Computed values

| Formula | Symmetry | System | Functional | Remark | First plasmon energy Ep (best-conducting or mean polarisation) [eV] |
|---|---|---|---|---|---|
| Ti13Co2 | P-1 | - | r2SCAN, for the best-conducting or the mean polarisation | above a zero of ε1 at 0.37 eV that is too damped to count | 17.18 |
| VCu | P21/m | - | r2SCAN, for the best-conducting or the mean polarisation | above a zero of ε1 at 1.29 eV that is too damped to count | 14.23 |
| MnFe4Ga | P-3m1 | - | r2SCAN, for the best-conducting or the mean polarisation | above a zero of ε1 at 2.82 eV that is too damped to count | 15.81 |
| carrollite (CuCo2S4) | - | wavelength: 248, thickness: 10 | r2SCAN, for the best-conducting or the mean polarisation | above a zero of ε1 at 0.93 eV that is too damped to count | 4.94 |
| Sc4O | Cmce | - | r2SCAN+rVV10, for the best-conducting or the mean polarisation | above a zero of ε1 at 0.48 eV that is too damped to count | 13.03 |
| CaCu5-type LaNi5 | P6/mmm | - | r2SCAN, for the best-conducting or the mean polarisation | - | 8.51 |